Computed values

BiGaTe (Cm), vacancy on the Bi sublattice, 2a position with (x, y, z) = (0, 0, 0) by r²SCAN+rVV10 with HSE06 band edges => emission width at 300 K (hole capture at charge -1) 0.19 eV